DFT-r2SCAN run on W4CrFePtCu (space group P4/nmm) finished: volume of the conventional unit cell (32 atoms) = 467.8 Å³
DFT-r2SCAN run on ThSi2-type USi2 finished: volume of the conventional unit cell = 210.4 Å³, number of formula units Z = 4
DFT-PBE run on GeCu2O4 (space group I-42m) finished: volume of the conventional unit cell (14 atoms) = 171.0 Å³
r2SCAN+rVV10 run on BaTiNb2O8 (space group P-3m1) finished: volume of the conventional unit cell (12 atoms) = 200.8 Å³
DFT-HSE06 run on NaLaMgWO6 (space group C2/m) finished: volume of the conventional unit cell = 479.6 Å³, number of formula units Z = 4
PET-MAD-S 1.6 (machine-learned potential) run on Y2HfO5 (space group Cmcm) finished: volume of the conventional unit cell (Z = 4) = 496.0 Å³
DFT-PBEsol run on Cu4Zn2SnGeSeS3Te4 (space group Cm) finished: volume of the conventional unit cell = 745.4 Å³, number of formula units Z = 2
DFT-r2SCAN run on SrRhGe3 (space group I4mm) finished: volume of the conventional unit cell (Z = 2) = 201.1 Å³, volume per atom = 20.11 Å³
DFT-r2SCAN run on Sc2Ga5IrO12 (space group P-1) finished: volume of the conventional unit cell = 453.2 Å³, number of atoms in the cell = 40
rev-vdW-DF2 run on Pt3AlPb2I2 (space group Imm2) finished: volume of the conventional unit cell (16 atoms) = 421.6 Å³
DFT-r2SCAN run on C15 PrFe2 (space group Fd-3m) finished: volume of the conventional unit cell (Z = 8) = 429.1 Å³
PET-OMat-S (machine-learned potential) run on Hf2Cu2PbSiAs2 (space group P-4m2) finished: volume of the conventional unit cell (8 atoms) = 140.5 Å³
SevenNet-l3i5 (machine-learned potential) run on Sr2HfZrO6 (space group Amm2) finished: volume of the conventional unit cell = 290.9 Å³, number of formula units Z = 2
DFT-r2SCAN run on body-centered cubic W finished: volume of the conventional unit cell = 31.82 Å³, number of atoms in the cell = 2
DFT-r2SCAN run on Pd4Cu3Al2 (space group I4/mmm) finished: volume of the conventional unit cell = 240.3 Å³, number of atoms in the cell = 18, volume per atom = 13.35 Å³
PBE+D3(BJ) run on Cd3Bi2S2Cl8 (space group C2/m) finished: volume of the conventional unit cell = 780.3 Å³, number of atoms in the cell = 30
r2SCAN+rVV10 run on Ho2S3 (space group R-3) finished: volume of the conventional unit cell (hexagonal axes) = 766.8 Å³, number of atoms in the cell = 30
r2SCAN+rVV10 run on WC-type ZrTe finished: volume of the conventional unit cell = 47.96 Å³, number of formula units Z = 1, volume per atom = 23.98 Å³
PET-OMat-S (machine-learned potential) run on GaSc4N5 (space group I4/m) finished: volume of the conventional unit cell = 225.1 Å³, number of formula units Z = 2
BEEF-vdW run on TiNb2Ru3 (space group P4/mmm) finished: volume of the conventional unit cell = 93.44 Å³, number of formula units Z = 1
DFT (LDA) run on Sn4SSe2Te (space group Pmmm) finished: volume of the conventional unit cell = 208.9 Å³, number of formula units Z = 1, volume per atom = 26.11 Å³
DFT-r2SCAN run on L12 Cu3Al (space group Pm-3m) finished: volume of the conventional unit cell = 48.28 Å³, number of formula units Z = 1, volume per atom = 12.07 Å³
r2SCAN+rVV10 run on KTaS5 (space group P21) finished: volume of the conventional unit cell = 324.8 Å³, number of formula units Z = 2
DFT-r2SCAN run on Pt3Zn3Ge2 (space group Pm) (remark: doubtful: it relaxed to a cell whose proportions differ from the given one's by over 8%) finished: volume of the conventional unit cell = 127.9 Å³, number of formula units Z = 1, volume per atom = 15.98 Å³